Computed values

When Y₅Rh₁₅B₄ [P4/mmm, No. 123] is calculated with r2SCAN, the ρ × λ (worst axis) is 33.4 ×10⁻¹⁶ Ω m² and the spin polarisation of the current is -13 %.

When CuRhTeO₆ [P-31c, No. 163] is calculated with r2SCAN, the computed energy band gap is 0.00 eV.

When barium tritelluride [P-42₁m, No. 113] (temperature: 300 K) is calculated with r2SCAN+rVV10, the third-order force as a percentage of the second-order force for classical thermal displacements is 23, the percent 4-phonon contribution to τ⁻¹ of heat-carrying phonons is 9 and the percentage of lattice thermal conductivity from wave-like tunnelling is 10.

We ran PBEsol on MnNi₂Al₅ [I4/mmm, No. 139] and found that its magnetization M is 0.29 μB/atom.

We ran r2SCAN on holmium hydride oxide [F-43m, No. 216] (temperature: 300 K) and found that its median heat-carrier MFP is 110 nm, its κ-weighted median phonon speed is 3.0 km/s and its median relaxation time of heat-carrying phonons is 29 ps.

We ran r2SCAN on Ca₂Pd₃PtGe₄ [P-4m2, No. 115] and found that its number of electrons in occupied 4d states per Pd atom is 9.3, its band center ε_4d − EF of occupied Pd states is -3.73 eV, its number of electrons in occupied 5d states per Pt atom is 9.0, its band center ε_5d − EF of occupied Pt states is -3.87 eV, its number of electrons in occupied 4s states per Ge atom is 1.5 and its band center ε_4s − EF of occupied Ge states is -8.89 eV.

When C₁₈H₂₀N₄NiO₆ [P-1, No. 2] is calculated with r2SCAN+rVV10, the rigidity modulus is 8.6 GPa, the Young's modulus (Y) is 23.2 GPa, the Poisson coefficient is 0.34, the density is 1.73 g/cm3, the bulk modulus under hydrostatic loading is 22.6 GPa and the AU is 3.8.

We ran r2SCAN on PdAuIn₂ [P-3m1, No. 164] and found that its magnitude of e²qQ/h at the In site is 182 MHz and its frequency of the uppermost In NQR line is 30.3 MHz.

When Rb₂USb₂Se₆ [C2/m, No. 12] is calculated with r2SCAN+rVV10, the magnetization M is 0.00 μB/atom.

When C₁₂H₁₄Br₂CuN₂ [P2₁/c, No. 14] is calculated with r2SCAN+rVV10, the magnetization M is 0.00 μB/atom.

When ordered Y₃SbTe₁.₅Se₀.₅ [C2/m, No. 12] is calculated with r2SCAN+rVV10, the ρ × λ (worst axis) is 39.1 ×10⁻¹⁶ Ω m².

We ran r2SCAN on ordered PbZr₀.₂Ti₀.₈O₃ [Cmm2, No. 35] and found that its average atomic basin volume of lead from Bader analysis is 20.0 Å³, its average atomic basin volume of zirconium from Bader analysis is 10.2 Å³, its average atomic basin volume of titanium from Bader analysis is 7.3 Å³ and its average atomic basin volume of oxygen from Bader analysis is 13.0 Å³.